crystal & space group & system & method & result \\
\hline
Fe$_{4}$MgMo & F$\bar{4}$3m & - & r²SCAN & atomic volume 13 Å^3/atom \\
Ba2(O2)F2 & C2/m & - & r2SCAN+rVV10 & atomic volume 18 Å^3/atom \\
Cs2InTiBr6 & C2/m & - & HSE & calculated minimum direct band gap 2.15 eV \\
Tl3InSn3S8 & R-3m & - & r2SCAN+rVV10 & imaginary part of the interband dielectric function at 0.5 eV 6.9; imaginary part of the interband dielectric function at 0.75 eV 1.8; imaginary part of the interband dielectric function at 1 eV 1.5; imaginary part of the interband dielectric function at 1.25 eV 2.0; imaginary part of the interband dielectric function at 1.5 eV 3.3; imaginary part of the interband dielectric function at 2 eV 5.5 \\
AsIn$_{2}$P(110) surface & P4/mmm & 13.9 Å thick film & WC & calculated band gap 0.0 eV \\
Ca2AgGa7 & P-4m2 & - & r²SCAN & unscreened free-carrier plasma energy ħω_p 4.89 eV; minimum Drude plasma frequency over polarization directions 2.38 eV; lowest-energy plasmon 13.19 eV; plasmonic quality factor −ε$_{1}$/ε$_{2}$ at 633 nm 0.01; solar absorptivity of the opaque material 38 %; daylight transmittance of a 10 nm film 16 % \\
Co$_{2}$Si$_{2}$Sr & I4/mmm & fixed SrCo$_{2}$Ge$_{2}$ cell & GGA-PBEsol & min. optical phonon freq. at Γ (imag. as negative) 142.8 cm-1 \\
caustic soda & P2$_{1}$/m & - & r2SCAN+rVV10 & O NQCC (absolute value) 8.58 MHz; highest pure quadrupole resonance frequency of oxygen 2.57 MHz; zz component of the H electric-field-gradient tensor in its principal axis system 4.52 ×10²¹ V/m²; hydrogen electric field gradient (EFG) asymmetry parameter 0.00; H NQCC (absolute value) 0.312 MHz; highest pure quadrupole resonance frequency of hydrogen 0.234 MHz \\
Ga$_{2}$Hf$_{6}$Zn & P$\bar{6}$2m & - & r²SCAN & wavelength of the dip in reflectivity 570 nm; reflectance R(λ$_{dip}$) 54 % \\
As$_{6}$Ga$_{7}$Sb & R3m & - & mBEEF & calculated band gap 0.0 eV \\
LaO$_{6}$SbSn & P312 & electrons & r2SCAN+SOC & thermopower S with 1e+18 carriers/cm³ at 900 K -540 uV/K; thermopower S with 1e+19 carriers/cm³ at 900 K -344 uV/K; thermopower S with 1e+20 carriers/cm³ at 900 K -161 uV/K \\
PuRb$_{2}$S$_{4}$Sc & P2/m & - & r2SCAN+rVV10 & electron DOS effective mass 14 mₑ; conduction-band effective DOS at 300 K 1.3e+21 cm⁻³; E(next same-spin CB) − E(lowest CB) 0.00 eV; hole effective mass 25 mₑ; m$_{h}$* (DOS) 8.9 mₑ; effective density of states in the valence band at 300 K 6.7e+20 cm⁻³ \\
CoNb$_{2}$O$_{21}$P$_{6}$ & P2$_{1}$/c & - & r2SCAN+U shifted to the HSE06 gap & calculated offset of the absorption onset above the band gap 0.09 eV; direct absorption onset at α = 10 μm⁻¹ 4.33 eV; direct absorption coefficient at 589 nm 0.00 per μm; theoretical maximum power conversion efficiency of a 0.5 μm thick solar cell from direct absorption 9.1 % \\
body-centered cubic Mo(110)/cubic CuI(110) interface & - & - & r2SCAN+rVV10 & minimum distance across the interface d$_{min}$ 2.58 Å; interfacial dipole shift 1.24 eV \\
Cu2ZnSiTe2Se2 & Fmm2 & - & r2SCAN shifted to the HSE06 gap & refractive index for 589 nm light polarised parallel to the a-axis 2.91; real part of the refractive index for E ∥ b at 589 nm 3.33; refractive index along the c axis at 589 nm 3.50 \\
CuNiPd$_{4}$ & P4/mmm & - & r2SCAN+SOC & orbital moment per Ni atom (M ∥ c) 0.064 μ_B; Ni orbital moment for magnetization along the a axis 0.068 μ_B \\